{"compound": "monoclinic La₂PtGe", "space_group": "P2₁/m", "method": "r²SCAN", "shear modulus [GPa]": 27.0, "Young's modulus [GPa]": 72.0, "Poisson ratio": 0.33, "density [g/cm³]": 8.46, "hydrostatic bulk modulus [GPa]": 70.4, "universal anisotropy index": 0.42}
{"compound": "monoclinic Ti₂NbVO₈", "space_group": "P2/m", "system": "+1% biaxial strain in the (001) plane", "method": "PBEsol+DMFT", "largest lasting moment of a d shell in the paramagnet [μB]": 1.915, "largest instantaneous moment of a d shell [μB]": 2.154}
{"compound": "Ba₄Sb₂O(001) (I4/mmm)/silicon carbide (110) (F4̄3m) junction", "method": "r2SCAN+rVV10", "work of separation [J/m²]": 0.78, "shortest distance across [Å]": 2.74, "interface dipole [eV]": -1.51}
{"compound": "Pd6GeBi", "space_group": "P4/mmm", "method": "r²SCAN", "absorption of a small sphere in water (400 to 700 nm) [μm²/μm³]": 11, "absorption of a small sphere in water (700 to 1350 nm) [μm²/μm³]": 2.7}